First-principles data

r²SCAN gives Ba2TaO3(BO3) in Cc, no. 9 a unit-cell volume (Z = 4) of 597.6 Å³.
GGA-PBEsol predicts that MoWV2O8 in P1, no. 1 (remark: doubtful: this method may have relaxed the cell to another structure than the given one) has a unit cell volume of 123.6 Å³, a number of formula units Z of 1 and a volume per atom of 10.30 Å³.
GFN1-xTB (tight binding) gives Mo3SnS8 in P-6m2, no. 187 (remark: doubtful: it relaxed to a cell whose proportions differ from the given one's by over 8%) a unit cell volume (Z = 1) of 210.1 Å³ and a volume per atom of 17.51 Å³.
PET-OMat-S (machine-learned potential) gives L12 ScIr3 in Pm-3m a unit cell volume of 61.43 Å³, a number of formula units Z of 1 and a volume per atom of 15.36 Å³.
LAK predicts that SiSn in Pmma, no. 51 has a unit-cell volume of 112.6 Å³, a number of formula units Z of 2 and a volume per atom of 28.15 Å³.
r2SCAN+SOC gives NaTlI2 in R3m, no. 160 a volume of the unit cell (hexagonal axes) of 470.2 Å³ and a number of formula units Z of 3.
HSE gives LiCa3Mg5P5S in P3m1, no. 156 a unit cell volume (Z = 3) of 949.0 Å³ and a volume per atom of 21.09 Å³.
GGA-PBEsol gives MoNiSi in Imma a volume of the conventional unit cell (Z = 4) of 144.7 Å³.
HSE predicts that Sn2SeTe in Pmm2 has a conventional cell volume (4 atoms) of 121.7 Å³ and a volume per atom of 30.43 Å³.
HISS predicts that Ga4P2AsSb in Pmm2, no. 25 has a conventional cell volume of 179.9 Å³ and a number of atoms in the cell of 8.
r²SCAN gives stannite CuZn2InS4 a cell volume (Z = 2) of 325.6 Å³.
r2SCAN+D3(BJ)-ATM gives ordered Ba0.75Ca0.25Se in P4/mmm, no. 123 a unit-cell volume (8 atoms) of 271.3 Å³ and a volume per atom of 33.92 Å³.
PET-OMAD-S (machine-learned potential) predicts that Ni2Cu3 in I4/mmm, no. 139 has a unit-cell volume (Z = 2) of 108.5 Å³.
r²SCAN gives In3NAs2 in Imm2, no. 44 a unit-cell volume of 281.4 Å³, a number of formula units Z of 2 and a volume per atom of 23.45 Å³.
PET-OMATPES (a learned potential that was trained on r2SCAN), at its own relaxed structure and not DFT's predicts that ZnCr2O4 in Fd-3m, no. 227 has a unit cell volume of 580.2 Å³, a number of formula units Z of 8 and a volume per atom of 10.36 Å³.
GGA-PBE gives Ti3InN in Pm-3m, no. 221 a conventional cell volume of 74.13 Å³ and a number of atoms in the cell of 5.